Simulation summary

AlInCu2Se3S (No. 1) by hybrid DFT (HSE06) => unit-cell volume 180.0 Å³, number of formula units Z 1
In3CuK2Se6 (No. 15) by r²SCAN+D4 => unit-cell volume 2789 Å³, number of formula units Z 8
2H-cuprous ferrite by DFT (r2SCAN) => unit-cell volume (8 atoms) 90.56 Å³
SnMn2S6 (No. 12) by r²SCAN+rVV10 => unit-cell volume (Z = 2) 359.0 Å³, volume per atom 19.94 Å³
tungsten triselenide (WSe3) (No. 74) by PET-MAD-S 1.6 (machine-learned potential) => unit-cell volume 371.0 Å³, number of formula units Z 4
Ru3V (No. 139) by MACE-MPA-0 (machine-learned potential) => unit-cell volume (8 atoms) 110.6 Å³
MgAg2SiO4 (No. 82) by r²SCAN+rVV10 => unit-cell volume 204.8 Å³, number of atoms in the cell 16
Ag3Pt (I4/mmm) by hybrid DFT (HSE06) => unit-cell volume 135.0 Å³, number of atoms in the cell 8
n = 2 Ruddlesden–Popper Ti2Sr3O7 by DFT-PBE => unit-cell volume (24 atoms) 317.9 Å³
Ni2GeSi (P21/m) by DFT (r2SCAN) => unit-cell volume 100.9 Å³, number of formula units Z 2
matlockite-type lead bromofluoride by OFR2 => unit-cell volume (6 atoms) 130.1 Å³, volume per atom 21.69 Å³
CrInCs2Br6 (No. 225) by DFT-PBEsol (remark: not the ground state) => unit-cell volume 1332 Å³, number of formula units Z 4
Ga2Au2ScLa (No. 12) by DFT (r2SCAN) => unit-cell volume (12 atoms) 252.4 Å³, volume per atom 21.03 Å³
TiAsTe (No. 71) by r²SCAN+rVV10 => unit-cell volume 240.5 Å³, number of atoms in the cell 12, volume per atom 20.04 Å³
potassium hexaiodotellurate (K2TeI6) (No. 225) by hybrid DFT (HSE06) => unit-cell volume (Z = 4) 1619 Å³
MoVNb2 (No. 225) by DFT (r2SCAN) => unit-cell volume 259.4 Å³, number of atoms in the cell 16
Ga2AlAs3 (P-4m2) by GFN1-xTB (tight binding) => unit-cell volume (Z = 2) 278.5 Å³, volume per atom 23.21 Å³
Mn3Fe9O16 (Pm) by r²SCAN+U => unit-cell volume (Z = 1) 308.3 Å³
PtMo2ReTe8 (No. 10) by optB88-vdW => unit-cell volume (12 atoms) 325.0 Å³
ZnSe (I-43m) by DFT-PBEsol => unit-cell volume (Z = 8) 457.8 Å³
zinc(II) oxide (ZnO) (No. 194) by PBE+D3(BJ) => unit-cell volume 57.10 Å³, number of formula units Z 2
titanium (Ti) (No. 191) by PET-OMat-S (machine-learned potential) => unit-cell volume (3 atoms) 51.43 Å³, volume per atom 17.14 Å³
MoGe3P5 (No. 2) by r²SCAN+rVV10 => unit-cell volume 1331 Å³, number of atoms in the cell 72, volume per atom 18.49 Å³
CuMn2F6 (C2) by r²SCAN+U => unit-cell volume (Z = 6) 669.1 Å³, volume per atom 12.39 Å³